Computed values

Sc2Cu2In (P4/mbm), neutral Cu vacancy, Cu-rich by DFT (r2SCAN) -> formation energy before relaxation 0.98 eV, ΔM_tot 0.0 Bohr magnetons
LaPrMgPb (F4̄3m), neutral vacant Pr site (VPr), Pr-rich conditions by DFT (r2SCAN) -> formation energy before relaxation 1.39 eV
Ta₄Ni₂N (Fd3̄m), neutral vacant Ta site (VTa), 48f site at (0.44, 0.12, 0.12), Ta-rich conditions by DFT (r2SCAN) -> formation energy before relaxation 3.71 eV, ΔM_tot 0.0 Bohr magnetons
C12H11CdCl2N5O3 (P-1), neutral Cd vacancy, Cd-rich by r²SCAN+rVV10 -> formation energy before relaxation 6.50 eV
SbAsO₄ (P2₁/m), neutral vacant O site (VO), 4f site (0.18, 0.56, 0.22), under O-rich conditions by r²SCAN+rVV10 -> formation energy before relaxation 2.90 eV, ΔM_tot 0.0 Bohr magnetons
iridium tetrafluoride (IrF₄) (Fdd2), neutral vacant F site (VF), 16b site (0.12, 0.42, 0.72), under F-rich conditions by DFT (r2SCAN) -> formation energy before relaxation 3.40 eV, ΔM_tot 1 Bohr magnetons
CaNi₂As₂ (I4/mmm), neutral vacant Ca site (VCa), Ca-rich conditions by DFT (r2SCAN) -> formation energy before relaxation 3.29 eV, ΔM_tot 0.0 Bohr magnetons
PdAsS (P2₁3), neutral vacant Pd site (VPd), Pd-rich conditions by DFT (r2SCAN) -> formation energy before relaxation 1.88 eV, ΔM_tot 0.0 Bohr magnetons
6H-perovskite Ba₃ZnSb₂O₉, neutral vacant Ba site (VBa), Wyckoff position 4f (1/3, 2/3, 0.09), Ba-rich conditions by DFT (r2SCAN) -> formation energy before relaxation 10.99 eV
rock-salt chromium nitride, neutral vacant N site (VN), N-rich conditions by DFT (r2SCAN) -> formation energy before relaxation 2.36 eV
Ba₃Sr₄O₇ (Immm), neutral vacant Ba site (VBa), 4i site at (0, 0, 0.15), Ba-rich conditions by DFT (r2SCAN) -> formation energy before relaxation 8.58 eV
Sr₃SeF₃ (R3̄), neutral vacant F site (VF), F-rich conditions by DFT (r2SCAN) -> formation energy before relaxation 6.52 eV, ΔM_tot 1 Bohr magnetons
Zr5Sn3O (P63/mcm), neutral Sn vacancy, Sn-rich by DFT (r2SCAN) -> formation energy before relaxation 3.73 eV, ΔM_tot 0.0 Bohr magnetons
beta-hafnium oxide phosphate, neutral vacant O site (VO), 8f site at (0, 0.06, 0.62), O-rich conditions by DFT (r2SCAN) -> formation energy before relaxation 5.39 eV, ΔM_tot 0.0 Bohr magnetons
Ba₃In(BO₃)₃ (R3̄), neutral vacant B site (VB), B-rich conditions by DFT (r2SCAN) -> formation energy before relaxation 10.67 eV, ΔM_tot 1 Bohr magnetons